Simulation summary

compound, space group, case, theory, remark, result, measured
La4YAu2Bi, P212121, -, r2SCAN+rVV10, -, crystallographic density Dx 8.37 g cm⁻³; energy relative to the most stable decomposition products 70 meV atom⁻¹; cohesive energy of the solid 4.67 eV per atom; DOS at EF 0.93 per eV per atom, -
tetragonal NbOF2, P4/mmm, -, DFT (r2SCAN), -, crystallographic density Dx 3.808 g cm⁻³; nearest-neighbor distance averaged over all atoms 1.982 Å; lattice parameter a 4.083 Å; cell parameter along the c axis 3.843 Å; mean Nb-site bond distance (CN = 6) 2.002 Å, -
a-Fe73Co15Ta12, -, -, DFT (r2SCAN), a learned potential made the glass; some cells are partly ordered, mass density ρm 9.44 g cm⁻³, -
monoclinic K2Sr3Br8, C2, -, DFT (r2SCAN), -, crystallographic density Dx 3.26 g cm⁻³; energy relative to the most stable decomposition products 36 meV atom⁻¹; cohesive energy of the solid 3.63 eV per atom, -
a-Fe77B8P15, -, -, DFT (r2SCAN), a learned potential made the glass, dens. 7.124 g cm⁻³; average coordination number 12.2; average nearest-neighbor bond length 2.522 Å; ΔE_form -0.090 eV per atom, -
amorphous W63Mo37, -, -, DFT (r2SCAN), a learned potential made the glass, dens. 15.381 g cm⁻³; average coordination number 12.887; average nearest-neighbor bond length 2.898 Å; ΔE_form 0.396 eV per atom, -
a-Fe62Co14Ni7B17, -, -, DFT (r2SCAN), a learned potential made the glass, mass density ρm 7.64 g cm⁻³, -
orthorhombic Cd4OS3, Pmn2_1, -, DFT (r2SCAN), -, crystallographic density Dx 5.13 g cm⁻³; energy relative to the most stable decomposition products 37 meV atom⁻¹; cohesive energy of the solid 2.88 eV per atom, -
orthorhombic ScZrAuZn, Pmm2, -, DFT (r2SCAN), -, crystallographic density Dx 8.71 g cm⁻³, -
non-crystalline 42.7ZrO2-12.4Ta2O5-22.5HfO2-22.5TiO2 (mol%), -, -, r2SCAN+rVV10, a learned potential made the glass, dens. 6.473 g cm⁻³; modulus of elasticity 117.345 GPa; ⟨CN_cation⟩ 6.073; average nearest-neighbor bond length 2.058 Å; ΔE_form -3.446 eV per atom, -
normal spinel Mg2TiO4, Fd-3m, no spin, DFT (r2SCAN), -, crystallographic density Dx 3.62 g cm⁻³; cohesive energy of the solid 5.95 eV per atom, "Mg2TiO4 (Fd-3m): density 3.52 g/cm³ (single crystal, synthetic octahedral crystals, specific gravity)"
Ba2TiNbS6, R-3m, -, DFT (r2SCAN), -, crystallographic density Dx 4.34 g cm⁻³, -
rhombohedral Y2FeAl3, R-3m, -, DFT (r2SCAN), -, crystallographic density Dx 4.48 g cm⁻³, -
cubic Y4Rh7As6, Im-3m, -, DFT (r2SCAN), -, crystallographic density Dx 8.67 g cm⁻³; energy relative to the most stable decomposition products 8 meV atom⁻¹; cohesive energy of the solid 5.32 eV per atom; DOS at EF 0.40 per eV per atom, -
rhombohedral CdCN2, R-3m, -, DFT (r2SCAN), -, crystallographic density Dx 4.79 g cm⁻³; energy relative to the most stable decomposition products -13 meV atom⁻¹; cohesive energy of the solid 4.59 eV per atom, -
non-crystalline 44.9In2O3·29ZnO·26.1SnO2, -, -, r2SCAN+rVV10, a learned potential made the glass, dens. 6.615 g cm⁻³; modulus of elasticity 102.941 GPa; ⟨CN_cation⟩ 5.356; average nearest-neighbor bond length 2.112 Å; ΔE_form -1.736 eV per atom, -